Calculated properties

compound  symmetry  theory  result
CaAuBi2  P4/nmm, tetragonal  r2SCAN+rVV10  conventional cell volume 210.6 Å³; number of formula units Z 2; volume per atom 26.32 Å³
CuMoTe2S6  P2, monoclinic  r2SCAN+rVV10  conventional cell volume 269.9 Å³; number of formula units Z 1
CaCu2SiO4  I-42m, tetragonal  r2SCAN  conventional cell volume 185.7 Å³; number of formula units Z 2; volume per atom 11.61 Å³
Ba3Ni2C6  R-3m  r2SCAN+rVV10  conventional cell volume (hexagonal axes) 662.3 Å³; number of atoms in the cell 33
Ag2PbSeS  I4cm, tetragonal  r2SCAN+rVV10  conventional cell volume 479.6 Å³; number of atoms in the cell 20
CdZnTeS  R3m, rhombohedral  r2SCAN  conventional cell volume (hexagonal axes) 322.4 Å³; number of formula units Z 3
NiFeO(PO4)  Pnma, orthorhombic  r2SCAN+U+rVV10  conventional cell volume 343.0 Å³; number of formula units Z 4
MgGeTe2  P63mc  rVV10  conventional cell volume (Z = 2) 265.6 Å³; volume per atom 33.20 Å³
AgCuI2  P3m1, trigonal  MACE-MPA-0 (machine-learned potential)  conventional cell volume (4 atoms) 127.8 Å³
wurtzite beryllium sulfide  P63mc, hexagonal  LDA  conventional cell volume 55.58 Å³; number of formula units Z 2; volume per atom 13.89 Å³
La4Y8Ni8Cu4Si20SeS3  Fmm2  r2SCAN  conventional cell volume 3312 Å³; number of formula units Z 4
Mg3Hg3Se4Te2  P3m1  r2SCAN  conventional cell volume (Z = 1) 359.6 Å³
In2Ga2BN5  I-4m2  r2SCAN  conventional cell volume (Z = 2) 232.3 Å³
FeGe2O4  P4122  r2SCAN+U  conventional cell volume 333.5 Å³; number of atoms in the cell 28; volume per atom 11.91 Å³
La2Ir3Ge  R-3m, rhombohedral  PET-OMat-S (machine-learned potential)  conventional cell volume (hexagonal axes) 348.1 Å³; number of formula units Z 3
CsKAl2Pb2  P4mm, tetragonal  AM05  conventional cell volume 210.4 Å³; number of formula units Z 1
Mg4GeS5  I4, tetragonal  r2SCAN  conventional cell volume 364.4 Å³; number of atoms in the cell 20
Zr3TiPt4Pd8  I4/mmm, tetragonal  r2SCAN+SOC  conventional cell volume (32 atoms) 504.2 Å³; volume per atom 15.76 Å³
InN  F-43m  LDA  conventional cell volume (8 atoms) 122.3 Å³
Ir2In2B  C2/m  HSE06  conventional cell volume (10 atoms) 157.9 Å³
AgAl  Pm, monoclinic  PET-OMAD-S (machine-learned potential)  conventional cell volume 129.2 Å³; number of formula units Z 4
Sn2PbSi  C2/m, monoclinic  HSE06  conventional cell volume 514.3 Å³; number of formula units Z 4
CaB2Se4  Cccm, orthorhombic  r2SCAN  conventional cell volume 590.7 Å³; number of formula units Z 4
Ta2Pd2GeSi  Pmc21, orthorhombic  PET-OMat-S (machine-learned potential)  conventional cell volume (12 atoms) 187.4 Å³; volume per atom 15.62 Å³
Zn2Sn2As3N  C2, monoclinic  r2SCAN  conventional cell volume (Z = 2) 347.0 Å³
TaTiSi2  Cmmm, orthorhombic  PET-OMat-S (machine-learned potential)  conventional cell volume (8 atoms) 123.3 Å³
TaVO5  I4mm  r2SCAN  conventional cell volume 236.7 Å³; number of atoms in the cell 14; volume per atom 16.90 Å³
In3PSb2  I4/mmm, tetragonal  PET-MAD-S 1.6 (machine-learned potential)  conventional cell volume (12 atoms) 308.6 Å³; volume per atom 25.72 Å³
Mn2OS  Pmc21, orthorhombic  PBE  conventional cell volume 127.0 Å³; number of atoms in the cell 8; volume per atom 15.87 Å³
PtAu  Pm-3m, cubic  EAM (force field)  conventional cell volume (Z = 1) 32.60 Å³; volume per atom 16.30 Å³
Cs2CaMgAs2  P-4m2  r2SCAN  conventional cell volume 203.8 Å³; number of atoms in the cell 6
Zr3NbTa2Au4  Amm2, orthorhombic  PBEsol  conventional cell volume 369.1 Å³; number of formula units Z 2; volume per atom 18.45 Å³